ordered Zr₀.₂₅Ti₀.₇₅Sb₀.₅P₀.₅ (space group P3m1) | r²SCAN | TCR at 300 K: 0.39 % per K | specific electrical resistance at 77 K: 3.8 uOhm cm | electrical resistivity ρ at 300 K of a 8 nm wire oriented along the most favourable of the three axes: 68 uOhm cm | current-weighted electron mean free path at 300 K: 11 nm | Drude relaxation time at 300 K: 28 fs | electronic thermal conductivity from the Wiedemann–Franz law at 300 K: 20 W m-1 K-1
La-Ir-Cu compound La₂IrCu (space group P2₁/m) | r²SCAN | G-modulus: 16.3 GPa | Young modulus: 45.3 GPa | ν: 0.39 | calculated density: 9.06 g/cm^3 | B: 67.6 GPa | A^U: 0.91
strontium gold oxide (SrAu₂O₄) (space group I4₁/a), substitutional lithium impurity at the strontium site, chemical potentials set by the host's decomposition products | r²SCAN with HSE06 band edges (remark: further charges may be stable) | ΔH_f (E_F = E_VBM + E_g/2): 2.40 eV
K5CoO2S (space group P4/mmm) | r²SCAN+rVV10 | E above hull: 1 meV atom⁻¹ | cohesive energy per atom: 3.29 eV per atom | calculated density: 2.27 g/cm^3
NiSi₃P₄ (space group I4̄2m), for T = 600 K | r²SCAN | κ_L,a: 21 W m-1 K-1 | phonon thermal conductivity along b: 21 W m-1 K-1 | phonon thermal conductivity parallel to c: 18 W m-1 K-1
silver scandium indium telluride (Ag₂ScInTe₄) (space group I4̄2m) | HSE | calculated E_g: 1.47 eV
Ba2YAlSe5 (space group P-1), interstitial H | HSE | trap level E_t − E_v (+/−): 1.77 eV | trap depth E_c − E_t (+/−): 0.76 eV
CuGaSe₂ (110) (I4̄2d) with a Sr₂PdO₃ (001) (Immm) overlayer | r²SCAN+rVV10 | interfacial work of separation: 0.599 J/m2 | minimum atom–atom distance between film and substrate: 1.84 angstrom | dipole potential step across the interface: -1.86 eV
Sc₂SnPo₄ (space group C2/m) | r²SCAN+rVV10 | mean atomic volume: 33.9 A^3/atom
PrMo₂SbO₉ (space group C2/c) | r²SCAN (remark: 4f levels left out) | calculated E_g: 3.52 eV
Co₂As₂O₇ (space group P3̄1m) | r²SCAN+U | G-modulus: 44 GPa | Young modulus: 115 GPa
Ca-La-Au-Ga compound CaLaAuGa (space group F4̄3m) | mBEEF | mean atomic volume: 25.5 A^3/atom